Simulation summary

revPBE predicts that orthorhombic CsBi3Se5 (space group Pnma) has a unit cell volume (36 atoms) of 1292 Å³ and a volume per atom of 35.88 Å³.
MACE-MPA-0 (machine-learned potential) gives SnGe (space group R-3m) a volume of the unit cell (hexagonal axes, 12 atoms) of 347.0 Å³.
DFT-PBEsol gives tetragonal LuNi2B2C (space group I4/mmm) a cell volume (12 atoms) of 123.0 Å³ and a volume per atom of 10.25 Å³.
PET-OMAD-S (machine-learned potential) predicts that cubic CuAlGe (space group F-43m) has a unit cell volume of 197.6 Å³ and a number of formula units Z of 4.
r²SCAN+rVV10 gives Cd2SeS (space group P3m1) a cell volume V of 106.7 Å³ and a number of atoms in the cell of 4.
r²SCAN-L predicts that tetragonal PTe (space group I4/mmm) has a unit cell volume (Z = 4) of 204.9 Å³.
r²SCAN+rVV10 predicts that triclinic C16H36I8N4O4Pb3 (space group P-1) has a conventional cell volume (71 atoms) of 985.5 Å³.
DFT-r2SCAN predicts that Ag2BaO4 (space group I41/amd) has a volume of the unit cell (Z = 4) of 482.7 Å³.
r²SCAN+rVV10 gives C12H6N2S3 (space group P-1) a volume of the unit cell (Z = 2) of 551.5 Å³.
DFT-r2SCAN predicts that tetragonal LaPtNAs (space group P4/nmm) has a unit cell volume of 145.0 Å³, a number of atoms in the cell of 8 and a volume per atom of 18.13 Å³.
DFT-r2SCAN predicts that hexagonal NaLa2(CO3)3F (space group P-6m2) has a volume of the conventional unit cell (16 atoms) of 194.9 Å³.
DFT-PBEsol predicts that RbKCdO2 (space group I4mm) has a volume of the unit cell (10 atoms) of 224.9 Å³.
SevenNet-0 (machine-learned potential) gives rhombohedral AuAlSe2 (space group R3m) a volume of the conventional unit cell (hexagonal axes) of 320.8 Å³ and a number of atoms in the cell of 12.
DFT-HSE06 gives orthorhombic Pb2SeS3 (space group Fmm2) a unit cell volume of 588.9 Å³ and a number of formula units Z of 4.
AM05 predicts that orthorhombic InAuO (space group Cmme) (remark: doubtful: it relaxed to a cell whose proportions differ from the given one's by over 8%) has a cell volume V of 233.4 Å³, a number of atoms in the cell of 12 and a volume per atom of 19.45 Å³.
r²SCAN0 predicts that MoI2 (space group Cmce) has a unit cell volume (72 atoms) of 2710 Å³ and a volume per atom of 37.64 Å³.